Calculated properties

Ti6PtZn in Pm-3, cubic by r²SCAN → cell volume 127.9 Å³, number of atoms in the cell 8
TiNb2C2 in Immm, orthorhombic by r²SCAN+SOC → cell volume 129.0 Å³, number of atoms in the cell 10
tantalum phosphide (TaP) in I41md, tetragonal by r²SCAN → cell volume (8 atoms) 126.0 Å³, volume per atom 15.76 Å³
La5Au2 in C2/c, monoclinic by r²SCAN → cell volume (Z = 4) 924.0 Å³, volume per atom 33.00 Å³
AgRh3Pt5 in Fmm2, orthorhombic by r²SCAN → cell volume (Z = 4) 538.2 Å³
Li2Mn2(SO4)3 in Fmm2, orthorhombic by r²SCAN+U → cell volume 871.0 Å³, number of formula units Z 4, volume per atom 11.46 Å³
Y2ZrInN in P4/mmm by TM → cell volume 102.9 Å³, number of formula units Z 1
HfTiGe2Si2 in F222, orthorhombic by PET-OMat-S (machine-learned potential) → cell volume (24 atoms) 389.1 Å³
Zn2Sc6O in Fm-3m, cubic by HSE06 → cell volume 678.9 Å³, number of atoms in the cell 36, volume per atom 18.86 Å³
CrMoCN in P3m1, trigonal by PBEsol → cell volume (Z = 1) 43.56 Å³
Pb2BiTaO6 in R-3, rhombohedral by vdW-DF-cx → cell volume (hexagonal axes, Z = 3) 453.4 Å³, volume per atom 15.11 Å³
B2CSe in I-42d by HSE06 → cell volume (16 atoms) 155.4 Å³
IrAlF6 in R-3, rhombohedral by PBEsol → cell volume (hexagonal axes) 274.4 Å³, number of atoms in the cell 24
NbCuP2 in I-42d, tetragonal by r²SCAN → cell volume 319.2 Å³, number of atoms in the cell 16
kappa-alumina by PET-MAD-S 1.6 (machine-learned potential) → cell volume 359.8 Å³, number of atoms in the cell 40, volume per atom 8.994 Å³
chrysoberyl (beryllium aluminate) by PET-OMat (a learned potential that was trained on PBE), at its own relaxed structure and not DFT's → cell volume (Z = 4) 234.6 Å³